Calculated properties

ZrP2O7 (P21/c) was studied in HSE, where its computed smallest direct band-gap energy E_g,dir equals 6.36 eV and its computed band-gap energy (incl. SOC) equals 6.33 eV.